Calculated properties

SnGe$_3$Si$_6$ (I$\bar{4}$m2, tetragonal); PET-MAD-S 1.6 (machine-learned potential); elastic modulus C$_{44}$ 55.01 GPa; Poisson's ratio from the Hill-averaged bulk and shear moduli 0.256; H$_V$ (empirical estimate) 6.693 GPa; longitudinal sound velocity v$_l$ (polycrystalline) 5.980 km/s; S-wave velocity of the polycrystalline material 3.425 km/s; elastic Debye temperature θ$_D$ 403.1 K
Ga5P2BiSb2 (R3m); SevenNet-0 (machine-learned potential); elastic modulus C$_{44}$ 14.72 GPa; Poisson's ratio from the Hill-averaged bulk and shear moduli 0.332; longitudinal sound velocity v$_l$ (polycrystalline) 3.506 km/s; S-wave velocity of the polycrystalline material 1.760 km/s; elastic Debye temperature θ$_D$ 196.9 K
PbIn$_2$CdO$_6$ (R3, rhombohedral); SevenNet-l3i5 (machine-learned potential); elastic modulus C$_{44}$ 40.97 GPa; Poisson's ratio from the Hill-averaged bulk and shear moduli 0.344; longitudinal sound velocity v$_l$ (polycrystalline) 4.954 km/s; S-wave velocity of the polycrystalline material 2.416 km/s; elastic Debye temperature θ$_D$ 335.7 K